At the r²SCAN level, rhombohedral SnIn2ZnO6 (space group R3, No. 146) (uniaxial strain ε = -2.4% along [0001]) shows a mean transverse normal strain of 0.575 %.
When In2Te3 (F-43m) is measured, the cohesive energy is 2.72 eV per atom (heats of formation) and the density is 5.8 g/cm³. When In2Te3 (cubic, F-43m) is measured, the formation enthalpy is -191 kJ/mol. According to r2SCAN+rVV10, In2Te3 (space group Cm) has an energy above the hull (EAH) of 39 meV per atom, a cohesive energy per atom of 2.94 eV/atom, a density of 6.14 g/cm³ and a DFT+SOC formation energy of -0.377 eV/atom.
According to r²SCAN, tetragonal In5RhLa (space group P4/mmm, No. 123) has a resistivity temperature coefficient α at 300 K of 0.35 % per K, a volume resistivity at 77 K of 2.8 uOhm cm, an electrical resistivity ρ at 300 K of a 8 nm wire oriented along the most favourable of the three axes of 29 uOhm cm, a current-weighted MFP at 300 K of 14 nm, a τ_Drude (300 K) of 15 fs and a Wiedemann–Franz estimate of κ_e at T = 300 K of 52 W/(m K).
According to HSE12, RuPdP (space group F-43m) has an average volume per atom of 14.0 Å3/atom.
At the r2SCAN+rVV10 level, rhombohedral ordered Mg0.2Cd0.2Zn0.6Se (space group R3m, No. 160) shows an average volume per atom of 24.3 Å3/atom.
At the PET-MAD-S 1.6 (machine-learned potential) level, tetragonal ordered Zn0.2Hg0.8Se0.4Te0.6 (space group I-4m2, No. 119) shows an incompressibility of 43 GPa.
At the r2SCAN and r2SCAN+rVV10 level, orthorhombic C6H8BKN4 (space group Cmc2_1, No. 36) (remark: signs depend on the cell's orientation) shows a Pockels tensor component r33 (electronic part) of -0.36 pm/V, a Pockels tensor component r23 (electronic part) of 0.07 pm/V, a Pockels tensor component r42 (electronic part) of 0.08 pm/V, a Pockels tensor component r13 (electronic part) of 0.00 pm/V and a Pockels tensor component r51 (electronic part) of 0.00 pm/V.
According to r²SCAN, monoclinic RuY2LiO6 (space group P2_1/c, No. 14) (remark: not the ground state) has a net magnetic moment μ of 0.30 μB/atom.
According to r²SCAN, rhombohedral Ga4Pd2NiY (space group R-3m, No. 166) (remark: metallic, and in good metals electrons carry most of the heat) has a Pugh's ductility index (B/G) of 3.30, a longitudinal sound velocity of 4.47 km/s, a v_t of 2.08 km/s, an average sound speed v_avg of 2.34 km/s, a Debye temperature θ_D of 274 K and a minimum lattice contribution to the thermal conductivity of 0.74 W/(m K).
According to r2SCAN+rVV10, cubic SnSr3N (space group Pm-3m, No. 221) has a free-carrier plasma energy without interband screening of 2.49 eV, a position of the lowest plasmon resonance of 7.01 eV, a percentage of solar radiation absorbed by an opaque slab of 69 %, a VLT (10 nm film) of 75 % and an average interband contribution to Im(ε) in the 800–2500 nm range of 10.
At the HSE06 with spin–orbit coupling level, orthorhombic SnSrSeS (space group Pmm2, No. 25) shows an undoped electrical conductivity over relaxation time at 300 K of 0.00011 ×10¹⁸ per Ω m s, an undoped electrical conductivity over relaxation time at 600 K of 0.028 ×10¹⁸ per Ω m s and an undoped electrical conductivity over relaxation time at 900 K of 0.24 ×10¹⁸ per Ω m s.
At the PBEsol level, monoclinic Sc3LaSe4O4 (space group C2, No. 5) shows a polycrystalline shear modulus in the Voigt-Reuss-Hill approximation of 35.46 GPa, an E_Hill of 95.35 GPa, a largest normal-mode wavenumber at the simulation cell's Brillouin-zone center of 559.2 cm⁻¹, a Poisson's ratio (Voigt–Reuss–Hill average) of 0.345, a polycrystalline longitudinal sound velocity of 5.218 km/s and a transverse elastic wave velocity in the polycrystal of 2.540 km/s.
At the r2SCAN+rVV10 level, orthorhombic AlY6Se4 (space group Cmcm, No. 63) shows a Fermi-level density of states of 0.55 per eV per atom.
At the PBEsol level, the tetragonal Fe2ErB2(100) surface (space group I4/mmm, No. 139) (thickness t = 7.1 Å) shows an average distance from each atom to its closest neighbor of 2.061 Å, a separation of the film's two opposite outermost atomic planes of 5.159 Å and a minimum atomic pair distance r_min of 1.760 Å.
At the r2SCAN+rVV10 level, trigonal NpSrRbBr6 (space group P-31c, No. 163) shows an energy above the hull (EAH) of 70 meV per atom, a cohesive energy per atom of 3.92 eV/atom, a density of 4.11 g/cm³ and a DFT+SOC formation energy of -2.044 eV/atom.
At the r²SCAN level, Mg2VRh3 (space group Cmmm) shows a ρλ product along the least favorable axis of 37.4 ×10⁻¹⁶ Ω m².